DFT results

Formula  Space group  System  Functional  Remark  Result
Tl3MnSn2Se6  C2/m  -  r2SCAN+rVV10  -  N(EF) with SOC 0.24 per eV per atom
Fe₂CoB₂  No. 127  -  DFT (r2SCAN)  -  Fe 3d PDOS per atom integrated over occupied states 6.7; centroid of the occupied Fe 3d PDOS (EF = 0) -3.31 eV; Co 3d PDOS per atom integrated over occupied states 7.7; centroid of the occupied Co 3d PDOS (EF = 0) -3.04 eV; B 2p PDOS per atom integrated over occupied states 2.8; centroid of the occupied B 2p PDOS (EF = 0) -5.14 eV
orthorhombic ruthenium diboride  -  +1.5% shear strain between [001] and [100]  DFT-PBEsol  -  lowest Γ-point phonon frequency excluding acoustic modes (imaginary reported as negative) 138.0 cm-1
chalcopyrite zinc tin arsenide  -  substitutional Be on the Zn site (BeZn), 1 in 8  DFT (r2SCAN)  -  length of lattice vector a 5.837 Å; unit-cell parameter c 11.69 Å; ⟨d⟩ from the doped site to its 4 NNs 2.318 Å; relative change in volume per atom -1.545 %
Ba₂CaBi₂  No. 36  Ba self-interstitial (Baᵢ)  r2SCAN+rVV10 with HSE06 band edges  further charges may be stable  zero-phonon line (ZPL) for hole capture at q = +1 1.16 eV; dFC (hole capture, initial charge state +1) 0.21 eV; average phonon energy for hole capture in charge state +1 12 meV; Huang–Rhys factor S (lower bound, hole capture, q = +1) 17.5; crossing-point barrier for nonradiative multiphonon hole capture by the center in charge state +1 1.07 eV; PL peak position for radiative hole capture by the +1 charge state 0.95 eV
ThMn₂Si₂  No. 139  -  DFT (r2SCAN)  -  g(EF) 0.36 per eV per atom
orthorhombic NiGe(001)/cubic NdHg(100) interface  -  -  r2SCAN+rVV10  -  work of separation per unit area 2.83 J m⁻²; d_min (film–substrate) 2.74 Å; interfacial contact potential 1.23 eV
BaSi2O5  Pnma  -  DFT (r2SCAN)  -  aa component of the lattice thermal conductivity tensor at 300 K (BTE with r2SCAN force constants) 1.54 W/(m·K); κ_lat,b (300 K, BTE, r2SCAN) 2.81 W/(m·K); lattice contribution to the c-axis thermal conductivity at 300 K from Boltzmann transport theory at the r2SCAN level 2.95 W/(m·K); r2SCAN BTE mean free path Λ50 at 50% thermal conductivity accumulation at 300 K 3.9 nm; isotope-pure κph at T = 300 K, averaged over directions (BTE, r2SCAN) 2.44 W/(m·K); four-phonon contribution to the total scattering rate of heat-carrying phonons at 300 K (BTE, r2SCAN) 13.5 %
ZnWN2  P63/mmc  -  r2SCAN + spin-orbit coupling  The undoped crystal's own electrons and holes change the coefficient by 10 μV/K or more up to 10¹⁸ per cm³ at 600 K and up to 10¹⁹ at 900 K, and the second set's often at heavier doping and lower temperature too. Those values, of which some even have their sign reversed, hang on the gap, and on giving electrons and holes the same relaxation time. r2SCAN usually makes a gap too narrow. HSE06 gives these bands a gap of 0.95 eV  intrinsic S at 300 K -201 μV K⁻¹; intrinsic S at 600 K -140 μV K⁻¹; intrinsic S at 900 K -112 μV K⁻¹
C₁₂H₂₄MnN₁₀O₁₀  No. 2  -  r2SCAN+rVV10  -  separation of the two highest valence bands in the VBM spin channel 0.27 eV; splitting between the highest spin-up and highest spin-down valence states 1.70 eV
CaCu₂SiSe₄  No. 121  -  HISS  -  mean atomic volume 23.3 Å3/atom
SrZrN₂  No. 166  -  r2SCAN + spin-orbit coupling  The undoped crystal's own electrons and holes change the coefficient by 10 μV/K or more up to 10¹⁸ per cm³ at 600 K and up to 10¹⁹ at 900 K, and the second set's often at heavier doping and lower temperature too. Those values, of which some even have their sign reversed, hang on the gap, and on giving electrons and holes the same relaxation time. r2SCAN usually makes a gap too narrow. HSE06 gives these bands a gap of 1.15 eV  intrinsic S at T = 300 K (DOS scattering model) -348 μV K⁻¹; intrinsic S at T = 600 K (DOS scattering model) -296 μV K⁻¹; intrinsic S at T = 900 K (DOS scattering model) -266 μV K⁻¹
SrCa2FeH8  P-3m1  -  DFT (r2SCAN)  -  E_form -0.56 eV atom⁻¹
chlorine at an interfacial interstitial position in the NiSi(100)/Si(111) contact  -  1.3×10¹⁴ per cm²  DFT (r2SCAN)  another sort of site lies lower; the contact is strongly strained; a lone dopant may differ; an idealized interface; this method failed its lab check  ΔE (interstitial in Si bulk minus main interface site) 1.41 eV; E_rel of the interface interstitial vs. the main interface site 0.00 eV; energy with respect to the main interfacial site when replacing Si in the first atomic layer of silicon -0.66 eV; relative energy of an interstitial in the bulk of NiSi (main interface site as zero) 3.44 eV; E_rel (Si site, NiSi interior, main interface site = 0) 1.35 eV
LaO(OH)  P21/m  -  DFT (r2SCAN)  -  zz component of the La electric-field-gradient tensor in its principal axis system -2.48 ×10²¹ V/m²; EFG asymmetry (La) 0.25; absolute value of eQV_zz/h at the lanthanum nucleus 12.4 MHz; La NQR frequency ν_NQR (highest line) 2.64 MHz; zz component of the H electric-field-gradient tensor in its principal axis system 4.57 ×10²¹ V/m²; EFG asymmetry (H) 0.00
Rb₂TeI₂Br₄  No. 87  -  r2SCAN+rVV10  -  mh (∥ ab) 2.1 m_e; c-axis hole effective mass 0.66 m_e
LaGdIr₂P₂O₂  No. 99  -  hybrid DFT (HSE06)  -  calculated band-gap energy 0.00 eV
ZnMoN2  P63mc  -  hybrid DFT (HSE06)  -  electron Fermi-surface complexity factor calculated with the HSE06 hybrid functional 4.5; minimum eigenvalue of the electron effective mass tensor at the HSE06 level 0.33 m_e; HSE06 electron effective mass along the heaviest direction 0.92 m_e; smallest HSE06 direct gap between the first and second conduction bands near the band edge 1.04 eV; assured Nv*K* for electrons (HSE06) 4.5; assured m*_DOS,e (HSE06) 1.58 m_e
CsAgCl₂  No. 129  electrons as charge carriers  r2SCAN + spin-orbit coupling  -  thermopower S with 1e+18 carriers/cm³ at 300 K -366 μV K⁻¹; thermopower S with 1e+19 carriers/cm³ at 300 K -179 μV K⁻¹; thermopower S with 1e+20 carriers/cm³ at 300 K -52 μV K⁻¹
LaAlTiSnO₆  No. 146  -  r2SCANh  -  ε∞ 5.36; lowest Γ-point optical vibrational wavenumber 79 cm-1; highest optical phonon frequency for q → 0 including the nonanalytic term 812 cm-1
Ta5W4Mn  P4/mmm  -  DFT (r2SCAN)  -  Fermi-level DOS projected onto Ta 5d orbitals (per eV per Ta atom) 0.35; Fermi-level DOS projected onto W 5d orbitals (per eV per W atom) 0.60; Fermi-level DOS projected onto Mn 3d orbitals (per eV per Mn atom) 0.47
Mn₂C  No. 58  -  r2SCAN-L  doubtful: it includes the strain energy of another functional's geometry  E_form -0.15 eV atom⁻¹
Na4Sc3RuO8  R-3m  -  DFT (r2SCAN)  -  net magnetic moment μ 0.00 μB/atom
a-(SiO₂)₀.₆₆₇(B₂O₃)₀.₁₄₇(Li₂O)₀.₁₂(Al₂O₃)₀.₀₆₇  -  -  r2SCAN+rVV10  a learned potential made the glass  harmonic phonon specific heat at 100 K 0.302 kJ/(kg K); harmonic phonon specific heat at 150 K 0.471 kJ/(kg K); harmonic phonon specific heat at 200 K 0.615 kJ/(kg K); harmonic phonon specific heat at 250 K 0.736 kJ/(kg K); harmonic phonon specific heat at 300 K 0.837 kJ/(kg K); harmonic phonon specific heat at 400 K 0.991 kJ/(kg K)